DFT results

In4Al2Sb3As3 in P3m1
functional: mBEEF
unit cell volume: 357.2 Å³
number of formula units Z: 1

CeScNi4 in F-43m
functional: r2SCAN meta-GGA
unit cell volume (24 atoms): 343.7 Å³

Li2SiCl6 in Fm-3m
functional: r2SCAN meta-GGA
unit cell volume: 810.7 Å³
number of formula units Z: 4
volume per atom: 22.52 Å³

Al in Cmcm
functional: WC
unit cell volume: 69.71 Å³
number of atoms in the cell: 4
volume per atom: 17.43 Å³

CuGePS in R3m
functional: r²SCANh
unit cell volume (hexagonal axes, Z = 3): 223.8 Å³

SrNi5As3 in Cmcm
functional: r2SCAN meta-GGA
unit cell volume (Z = 4): 536.8 Å³

KRbIn2As2O in Cm
functional: r2SCAN meta-GGA
unit cell volume: 376.7 Å³
number of formula units Z: 2

Ag2OF in Pnna
functional: r2SCAN meta-GGA
unit cell volume (Z = 8): 462.1 Å³
volume per atom: 14.44 Å³